BaCa3Si10O6N12 (P1) by r2SCAN → frequency of the strongest Raman-active phonon 73 cm⁻¹, percentage contribution of the strongest mode to the total integrated Raman intensity 5, Raman scattering efficiency of the most intense mode 7.4 ×10⁻⁹ per cm per sr, Raman efficiency (total) 130 ×10⁻⁹ per cm per sr, directionally averaged high-frequency permittivity 3.66
orthorhombic Ca6Al2Bi (Immm) by r2SCAN → average volume per atom 32.6 Å^3/atom
tetragonal ScPd7Sb2 (I4/mmm) by r2SCAN → mean atoms-in-molecules (AIM) basin volume for Sc 9.9 Å³, mean atoms-in-molecules (AIM) basin volume for Pd 18.5 Å³, mean atoms-in-molecules (AIM) basin volume for Sb 19.4 Å³
SrGeRuO5 (C2/c) by r2SCAN → average ruthenium spin moment with its induced spin polarisation included 1.34 μB
monoclinic Ba2Ag2Al3 (C2/m) by r2SCAN → hyperbolic bandwidth 0.00 eV, average imaginary part of the interband relative permittivity (800–2500 nm) 26
orthorhombic Cu2InTe3 (Imm2) by r2SCAN+rVV10 → average volume per atom 27.8 Å^3/atom
rhombohedral Ba3Ru2O9 (R-3c) by r2SCAN → logarithmic derivative of the magnetic moment with respect to volume 0.10, incompressibility K 79.6 GPa
orthorhombic NbTiMo2 (Imm2) by PET-OMAD-S (machine-learned potential) (remark: without LO-TO splitting) → highest phonon wavenumber at q = 0 (without LO–TO splitting) 271 cm⁻¹
FeMo2S4 (C2/c), (10-1) surface, ending in 2 S over S by r2SCAN → mean in-plane tensile surface stress 0.7 N/m
monoclinic Sb2O(SO4)2(1 0 -1) (C2/c) by r2SCAN → γ_surf 0.23 J/m²
SrNiAl4Si2 (P4/mmm) by r2SCAN → EFG V_zz (Sr) 2.95 ×10²¹ V/m², asymmetry parameter η of the Sr EFG tensor 0.00, Sr quadrupolar coupling constant C_Q (absolute value) 21.7 MHz, highest nuclear quadrupole resonance frequency of strontium 3.62 MHz, EFG V_zz (Al) 2.54 ×10²¹ V/m², asymmetry parameter η of the Al EFG tensor 0.67
C12H30I4N2 (C2/m), at 3 GPa by PBEsol (remark: doubtful: the cell isn't fully relaxed) → hole effective mass (harmonic mean over directions) 3.229 m_0
zincospiroffite (Zn2Te3O8), T = 300 K by r2SCAN → 3rd-order/2nd-order force ratio in percent for thermal displacements with classical statistics 15, percentage contribution of four-phonon processes to the scattering of heat-carrying phonons 15, 100 × κ_C/(κ_P + κ_C) 24
tetragonal ScPd9Sb2 (P4/mmm) by r2SCAN → ρλ along the worst axis 52.4 ×10⁻¹⁶ Ω m²
SrEu(OH)2Br2 (Cm) by r2SCAN shifted to the HSE06 gap → long-wavelength refractive index 1.76, clamped-ion dielectric permittivity ε(∞) 3.10, refractive index n (λ = 589 nm) 1.80, static electronic birefringence 0.042, birefringence at 589 nm 0.052, absorption threshold for vertical transitions at α = 1 μm⁻¹ 3.14 eV
triclinic CdIn32Sn8S31 (P1) by r2SCAN → calculated bandgap energy 0.85 eV
orthorhombic Zr6AlCrO2 (Amm2), under an applied pressure of 2 GPa by PBEsol → average volume per atom 16.2 Å^3/atom
orthorhombic CdZn4Te4Se (Imm2) by r2SCAN+rVV10 (remark: without LO-TO splitting) → highest phonon wavenumber at q = 0 (without LO–TO splitting) 217 cm⁻¹
orthorhombic SbNS2Cl6 (Immm) by r2SCAN+rVV10 → EFG V_zz (Sb) -1.98 ×10²¹ V/m², asymmetry parameter η of the Sb EFG tensor 0.31, Sb quadrupolar coupling constant C_Q (absolute value) 26.0 MHz, highest nuclear quadrupole resonance frequency of antimony 7.66 MHz, EFG V_zz (N) 0.20 ×10²¹ V/m², asymmetry parameter η of the N EFG tensor 0.42
orthorhombic Sc3Au2Zn2 (Cmmm) by r2SCAN → N_3d(E_F) of Sc in states/(eV·Sc atom) 1.31, N_5d(E_F) of Au in states/(eV·Au atom) 0.13, N_3d(E_F) of Zn in states/(eV·Zn atom) 0.023
tetragonal PrTeCl (P4/nmm), electron transport by HSE06 → Seebeck coefficient S at T = 900 K and doping concentration 1e+18 cm⁻³ -501 uV/K, Seebeck coefficient S at T = 900 K and doping concentration 1e+19 cm⁻³ -319 uV/K, Seebeck coefficient S at T = 900 K and doping concentration 1e+20 cm⁻³ -140 uV/K
trigonal MgAu2ZnAl (P3m1) by r2SCAN → shear modulus 40.5 GPa, tensile modulus 107 GPa, negative ratio of transverse to axial strain 0.32, density 9.43 g/cc, incompressibility K 98.8 GPa, universal anisotropy index A^U 0.53
monoclinic CdZnTe2 (Cm), T = 300 K by r2SCAN+rVV10 → frequency below which phonons contribute 50% of κ_L 25 cm⁻¹, frequency below which phonons contribute 90% of κ_L 69 cm⁻¹
Li6MnFe(CO3)2(PO4)2 (Pm) by r2SCAN+U → calculated bandgap energy 3.61 eV
ZrGeO4 (I41/a) by DD-PBE0 → calculated widest band gap in the vicinity of the Fermi level 6.229 eV, calculated electronic gap between occupied and empty levels 6.229 eV
cubic MgCd3Po4 (P-43m) by PBEsol → longitudinal wave velocity of the polycrystalline aggregate 2.679 km/s, transverse elastic wave velocity in the polycrystal 1.233 km/s, Debye temperature derived from elastic moduli 123.9 K
monoclinic RbZn2P3O10 (C2/c) by r2SCAN shifted to the HSE06 gap → index of refraction at 18° to the a-axis for a wavelength of 589 nm 1.53, refractive index along the b axis at 589 nm 1.54, refractive index n for 589 nm light polarised at 44° to the c axis 1.55
tetragonal Mg2AuGe (P4/mmm) by r2SCAN → calculated E_g^SOC 0.00 eV
tetragonal Lu2PdAg (P4/mmm), +1.5% axial strain in the [110] direction by vdW-DF2 → frequency of the lowest Γ-point optical mode (negative values denote imaginary frequencies) 55.79 cm⁻¹
monoclinic BaLaO2I (P2_1/m) by r2SCAN+rVV10 → EFG V_zz (Ba) 8.18 ×10²¹ V/m², asymmetry parameter η of the Ba EFG tensor 0.41, Ba quadrupolar coupling constant C_Q (absolute value) 46.7 MHz, highest nuclear quadrupole resonance frequency of barium 24.0 MHz, EFG V_zz (La) 15.3 ×10²¹ V/m², asymmetry parameter η of the La EFG tensor 0.12
orthorhombic Sr4Sn3VO12 (Fmmm) by HSE06 → largest sphere-integrated V moment magnitude 0.81 μB
orthorhombic TiAu4 (Immm) by r2SCAN → CIELAB lightness L* 78, CIE a* 1, CIE b* 2, CIELAB chroma C* 2